Computed values

Crystal  Space group  Theory  Electronic density of states N(E_F) with SO coupling [per eV per atom]
ScHf2Te4  C2/m  r2SCAN+rVV10  0.43